First-principles data

Li6OTe2 in P-3m1; PET-OMat-S (machine-learned potential); unit cell volume (Z = 1) 148.7 Å³; volume per atom 16.52 Å³
Ni₄TiGeO₈ in F-43m, cubic; PBEsol; unit cell volume (Z = 4) 558.5 Å³; volume per atom 9.973 Å³
Sn4S2SeTe in Pm; LDA; unit cell volume (8 atoms) 205.8 Å³
GeSiO₄ in C222₁, orthorhombic; rigid-ion Morse (force field); unit cell volume 886.7 Å³; number of formula units Z 8; volume per atom 18.47 Å³
FeB in P-6m2; PET-OMat-S (machine-learned potential); volume of the unit cell 16.21 Å³; number of formula units Z 1; volume per atom 8.104 Å³
CoAg in R-3m, rhombohedral; PBEsol; unit cell volume (hexagonal axes) 83.19 Å³; number of formula units Z 3; volume per atom 13.86 Å³
α-TeO2 in P41212; BEEF-vdW; unit-cell volume 194.4 Å³; number of formula units Z 4
Y₃Zn₃Ge₂ in Cmcm, orthorhombic; r2SCAN; conventional cell volume (Z = 4) 683.2 Å³
ZrTi3Si4 in Pmm2; PBEsol; unit cell volume 121.8 Å³; number of formula units Z 1
Ag₂ScSbO₅ in P2₁/c, monoclinic; r2SCAN+rVV10; volume of the unit cell 480.2 Å³; number of atoms in the cell 36; volume per atom 13.34 Å³
AlAg in P4/nmm, tetragonal; PBE; unit cell volume (Z = 2) 68.10 Å³
CaRu2GeAs in I4mm; r2SCAN; unit cell volume (Z = 2) 180.2 Å³
Y3PdAl3Sn2 in P-62m; r2SCAN; unit cell volume (9 atoms) 197.9 Å³; volume per atom 21.99 Å³
LaMn₂CAs in Cmcm, orthorhombic; r2SCAN; unit-cell volume (20 atoms) 342.4 Å³; volume per atom 17.12 Å³
AgAlSeS in I212121; r2SCAN; unit cell volume (Z = 4) 365.1 Å³
MgSn3 in Pm-3m; r2SCAN+rVV10; volume of the conventional unit cell 100.5 Å³; number of atoms in the cell 4
MnCu4In in P63mc; r2SCAN; unit cell volume (12 atoms) 164.6 Å³
WMoIrCo in Pmmm, orthorhombic; r2SCAN; conventional cell volume 55.42 Å³; number of formula units Z 1; volume per atom 13.86 Å³
ScB₂N₃ in Cmcm, orthorhombic; rev-vdW-DF2; volume of the unit cell 219.9 Å³; number of formula units Z 4
CsTaO3 in Cmmm; r2SCAN; unit-cell volume (Z = 4) 297.1 Å³
SrCaHf2O4F4 in Pm; SevenNet-l3i5 (machine-learned potential); unit cell volume 156.4 Å³; number of formula units Z 1; volume per atom 13.03 Å³
CsKSiF₆ in F-43m, cubic; PET-MAD-S 1.6 (machine-learned potential); conventional cell volume (Z = 4) 627.4 Å³
Ruddlesden-Popper Ba₂ZrO₄ in I4/mmm, tetragonal; r2SCAN; unit cell volume 237.3 Å³; number of atoms in the cell 14
In₆GaBi₂ in C2/m, monoclinic; r2SCAN; volume of the conventional unit cell 494.5 Å³; number of formula units Z 2; volume per atom 27.47 Å³
Ra3ScPo2S3 in P4/nmm; r2SCAN+rVV10; cell volume (Z = 2) 633.1 Å³
In4SSe in C2/m; LDA; conventional cell volume 296.9 Å³; number of atoms in the cell 12
La₁₁Rh₄In₉ in Cmmm, orthorhombic; r2SCAN; volume of the conventional unit cell (Z = 2) 1336 Å³
Cd5STe4 in Cm; PET-MAD-S 1.6 (machine-learned potential); unit cell volume (20 atoms) 662.2 Å³
AlNbSe4Br4 in P-1; r2SCAN+D4; unit cell volume (20 atoms) 588.2 Å³; volume per atom 29.41 Å³
Ag₂CuAl in C2/c, monoclinic; r2SCAN; cell volume 485.3 Å³; number of formula units Z 8; volume per atom 15.17 Å³
AgPb₂NpO₈ in C2/m, monoclinic; r2SCAN; unit cell volume (Z = 2) 345.1 Å³
Cs4SnSbF3 in P3m1; rev-vdW-DF2; conventional cell volume (Z = 1) 285.4 Å³